| Formula | Symmetry | System | Functional | Remark | Result |
|---|---|---|---|---|---|
| C5H6ClNO5 | P-1 | - | r²SCAN+rVV10 | - | energy above hull 628 meV/atom; cohesive energy 4.30 eV/atom; density 1.87 g/cm³ |
| beta-Ca3Al2N4 | - | La-for-Ca substitution, 8f (0.12, 0.36, 0.55), growth conditions giving the lowest defect formation energy | r²SCAN with HSE06 band edges | further charges may be stable | formation energy with Fermi level in mid gap 0.20 eV |
| LaYCu2O2Te2 | P4mm | electrons | HSE06+SOC | - | Seebeck coefficient at 300 K (doping 1e+18 per cm³) -538 μV/K; Seebeck coefficient at 300 K (doping 1e+19 per cm³) -340 μV/K; Seebeck coefficient at 300 K (doping 1e+20 per cm³) -148 μV/K; Seebeck coefficient at 300 K (doping 1e+21 per cm³) -32 μV/K |
| RbRhF6 | R-3m | - | r2SCAN meta-GGA | - | magnetic moment 0.25 μB/atom |